Calculated properties

[HSE06] PbAuF4 (P-1): computed electronic band gap = 2.51 eV
[HSE06] ZnTe (F-43m), N on Te's site (remark: shallow levels aren't counted): lowest-energy charge state throughout the bandgap = -1 e
[r2SCAN+rVV10] Ba₄Co₂Se₄I₅ (I4/m): total spin mag. moment incl. SO coupling = 1.00 μB per formula unit
[r2SCAN+rVV10 shifted to the HSE06 gap] Ba3Sr2As3 (P63/mcm): static refractive index n(0) = 3.09, high-frequency dielectric constant = 9.52, refractive index at a wavelength of 589 nm = 3.79, birefringence in the long-wavelength limit = 0.113, refractive-index anisotropy at 589 nm = 0.145, threshold energy for direct absorption of 1 per micrometer = 1.06 eV
[G0W0+BSE] LaYCN₂O₂ (P3m1), P = 10 GPa (remark: doubtful): lowest direct exciton binding energy = 0.758 eV, refractive index n at 589 nm with electron-hole interaction = 2.124
[r2SCAN+U] iron fluorosulfate (C2/c): density of states effective mass for electrons = 12 m_e, effective density of states in the conduction band at 300 K = 1e+21 cm^-3, spacing of the two lowest conduction bands in the spin channel of the CBM = 0.00 eV, valence-band hole effective mass = 7.3 m_e, valence band DOS mass = 13 m_e, effective density of states for holes at T = 300 K = 1.1e+21 cm^-3
[r2SCAN+rVV10] CsLaCdTe3 (Cmcm), at 300 K: κ_lat = 0.85 W/(m K), κ_lat without phonon-isotope scattering = 0.86 W/(m K), lattice thermal conductivity at a grain size of 100 nm = 0.70 W/(m K), phonon thermal diffusivity = 0.83 mm²/s, heat capacity at constant volume (C_v) = 1.03 MJ/(m³ K), mode-heat-capacity-weighted average anharmonic linewidth as a percentage of frequency = 2.5
[r2SCAN+rVV10 with HSE06 band edges] KNaTe (Pnma), nitrogen replacing tellurium, at the chemical potential limit most favorable to the defect: formation energy for E_F in the middle of the band gap = 2.84 eV
[r2SCAN with spin–orbit coupling] MgMn2FeC (P4/mmm): magnetocrystalline anisotropy coefficient = 0.39 MJ/m³, MAE = 0.051 meV per magnetic atom
[r2SCAN+rVV10] P63/mcm Ta5N6(0001) on P63/mmc Ru(0001): work of separation = 3.08 J m-2, shortest film–substrate distance = 2.74 angstrom, work function difference (Ta₅N₆ minus Ru) = -1.24 eV
[PET-OMat-S (machine-learned potential)] HfSi₇ (Fm3̄m): K_0 = 97 GPa
[r2SCAN] Fe₂SnSb₂ (C2/c): maximum ρλ over the transport axes = 35.0 ×10⁻¹⁶ Ω m²
[PBEsol] ScAgSe₂ (C2/m) (remark: doubtful): static dielectric constant κ = 19.5
[r2SCAN+U] Co5AlO8 (R-3m): bulk/shear modulus ratio = 2.34, longitudinal elastic wave velocity (v_l) = 7.72 km s⁻¹, shear wave velocity = 4.03 km s⁻¹, Debye-averaged speed of sound = 4.51 km s⁻¹, Debye temperature (Θ_D) = 635 K, κ_L,min = 2.0 W/(m K)
[r2SCAN] zinc chromate (Cmcm), T/K = 600: median mean free path Λ of thermal energy carriers = 7.6 nm, median heat-carrier speed = 2.9 km s⁻¹, median relaxation time of heat-carrying phonons = 2.4 ps
[r2SCAN-L] TiTa₃N₄ (P6̄m2): ΔE_f = -1.20 eV atom⁻¹
[r2SCAN with spin–orbit coupling] tetragonal chalcocite (cuprous sulfide) (remark: The undoped crystal's own electrons and holes change the coefficient by 10 μV/K or more up to 10¹⁹ per cm³ at 900 K, and the second set's often at heavier doping and lower temperature too. Those values, of which some even have their sign reversed, hang on the gap, and on giving electrons and holes the same relaxation time. r2SCAN usually makes a gap too narrow): thermopower S (undoped, a direction, 600 K) = -558 μV/K, thermopower S (undoped, a direction, 900 K) = -381 μV/K, Seebeck coefficient along c at zero doping and T = 600 K = -554 μV/K, Seebeck coefficient along c at zero doping and T = 900 K = -390 μV/K
[r2SCAN+rVV10] CaSc2Te4 (P2/m): stiffness matrix element C11 = 85.8 GPa, stiffness matrix element C12 = 21.3 GPa, stiffness matrix element C13 = 26.4 GPa, stiffness matrix element C22 = 82.7 GPa, stiffness matrix element C23 = 21.5 GPa, stiffness matrix element C33 = 57.9 GPa
[r2SCAN] Ca₃Ir₃Ge₈ (C2/m): width of the hyperbolic frequency range = 0.00 eV, average imaginary part of the interband relative permittivity (800–2500 nm) = 47
[r2SCAN] La₂CuZnAs₂O₂ (P4̄m2): avg. on-site spring constant k of La = 174 N/m, avg. on-site spring constant k of Cu = 51 N/m, avg. on-site spring constant k of Zn = 79 N/m, avg. on-site spring constant k of As = 109 N/m, avg. on-site spring constant k of O = 137 N/m
[r2SCAN] HfNb5C4 (P-1), neutral Hf-on-Nb antisite (site 1 of 3), 30-atom cell: average DOS within approximately ±0.4 eV of the Fermi level = 0.416 states/eV per atom
[r2SCAN] SrLa₂Ag₂ (Cmcm): ε_2^inter(0.5 eV) = 83, ε_2^inter(0.75 eV) = 54, ε_2^inter(1 eV) = 36, ε_2^inter(1.25 eV) = 27, ε_2^inter(1.5 eV) = 19, ε_2^inter(2 eV) = 11
[LDA] RhCu₃ (P6̄m2): average DOS within approximately ±0.2 eV of the Fermi level = 0.679 states/eV per atom, mean magnitude of the group velocity on the Fermi surface = 4.545 10⁵ m/s
[r2SCAN] Y₃Co₄Ga₄ (I4̄3m) (remark: metallic, and in good metals electrons carry most of the heat): bulk/shear modulus ratio = 2.39, longitudinal elastic wave velocity (v_l) = 4.60 km s⁻¹, shear wave velocity = 2.38 km s⁻¹, Debye-averaged speed of sound = 2.66 km s⁻¹, Debye temperature (Θ_D) = 306 K, κ_L,min = 0.77 W/(m K)
[DSH] C₆H₃Cl₃ (C2/c), -2.4% (001) biaxial strain, out-of-plane dimension fixed: computed electronic band gap = 6.48 eV
[r2SCAN] La₂RhAl (Amm2): unscreened free-carrier plasma energy ħω_p = 3.22 eV, lowest bare plasma energy over all polarisations = 2.99 eV, lowest bulk plasmon energy = 11.20 eV, localised surface plasmon Q factor (−ε_1/ε_2) for 633 nm light = 0.41, solar energy absorption of an opaque layer = 36 %, visible light transmittance of a 10 nm film = 25 %
[MACE-MPA-0+D3(BJ) (machine-learned potential)] SrCaMgS3 (C2/c): volume = 22.2 Å^3/atom
[r2SCAN] Y₃Ru₄Ge₁₃ (100) surface (Pm3̄n), Y₂Ge₅-terminated, with 2 Ge beneath: WF = 3.97 eV
[r2SCAN] LaAg₂Ga (Amm2) (remark: metallic, and in good metals electrons carry most of the heat): bulk/shear modulus ratio = 3.07, longitudinal elastic wave velocity (v_l) = 3.60 km s⁻¹, shear wave velocity = 1.72 km s⁻¹, Debye-averaged speed of sound = 1.93 km s⁻¹, Debye temperature (Θ_D) = 205 K, κ_L,min = 0.50 W/(m K)
[HSE06] Na₂CaP₂S₆·8H₂O (C2/c): computed electronic band gap = 4.48 eV
[r2SCAN+rVV10 with HSE06 band edges] PbTe(100)/CaS(100) junction: valence band offset E_v(PbTe) − E_v(CaS) = 1.13 eV
[r2SCAN] Sc₂Cu₂Zn₁₅ (R3̄m): reflectance trough wavelength = 560 nm, reflectance R(λ_dip) = 51 %